DFT results

We ran HSE06 on MgIn2F8 (space group C2/m) and found that its computed minimum direct energy gap is 6.44 eV and its computed band gap in the presence of spin-orbit coupling is 6.42 eV. We ran r2SCAN on CeIr2B2C (space group I4/mmm) (remark: metallic, and in good metals electrons carry most of the heat) and found that its K/μ is 3.00, its longitudinal speed of sound is 5.32 km/s, its transverse sound velocity is 2.56 km/s, its average speed of sound is 2.87 km/s, its Debye temperature θD is 367 K and its theoretical minimum κL is 1.1 W m⁻¹ K⁻¹. When Ta2Co2RuIrZn2 (space group P-4m2) is calculated with r2SCAN (remark: metallic, and in good metals electrons carry most of the heat), the K/μ is 2.80, the longitudinal speed of sound is 4.93 km/s, the transverse sound velocity is 2.42 km/s, the average speed of sound is 2.72 km/s, the Debye temperature θD is 337 K and the theoretical minimum κL is 0.94 W m⁻¹ K⁻¹. When AgAuBr4 (space group C2/m) is calculated with rev-vdW-DF2, the lowest zone-center optical phonon frequency (negative if imaginary) is 15.82 cm^-1, the strong-absorption onset (α = 10 μm⁻¹) is 0.622 eV, the reflectance R at λ = 589 nm is 22.02 %, the n at 589 nm is 1.737, the optical constant k at λ = 589 nm is 1.191 and the n at 193 nm is 1.775. We ran r2SCAN on La2Y3Ga4 (space group P21/c) and found that its elastic tensor component C44 is 41.2 GPa, its elastic tensor component C55 is 40.5 GPa, its elastic tensor component C66 is 44.0 GPa, its elastic tensor component C15 is -5.2 GPa, its elastic tensor component C25 is 1.2 GPa and its elastic tensor component C35 is 0.1 GPa. We ran HSE06 on NaAlSi (space group P-6m2) and found that its computed energy gap is 0.00 eV. In the lab, NaAlSi (P4/nmm) shows a band gap of 0 eV (a metal, no gap). When Sc4CuAg3 (space group Im-3m) is calculated with PET-OMAD-S (machine-learned potential), the bulk elastic modulus is 87 GPa. When L10 NiCu is calculated with r2SCAN, the Cu quadrupolar coupling magnitude is 4.02 MHz and the highest-frequency Cu NQR line is 2.01 MHz. When a (211) slab of Er2Mn2O7 pyrochlore (outermost layer half a layer of ErMn, subsurface 2 O) is calculated with r2SCAN+U (remark: 4f moments left out), the local magnetic moment of the topmost Mn atoms is 3.12 Bohr magnetons. We ran r2SCAN+rVV10 on Tl3Ce2YS6 (space group C2/m) and found that its saturation magnetization is 0.071 T. When NaAgCrCl6 (space group C2) is calculated with r2SCAN+U, the separation of the two highest valence bands in the VBM spin channel is 0.04 eV. We ran MACE-MPA-0+D3(BJ) (machine-learned potential) on In4Al4NAs7 (space group R3m) (at 2 GPa) (remark: without LO-TO splitting) and found that its ω_max(Γ) is 691 cm^-1.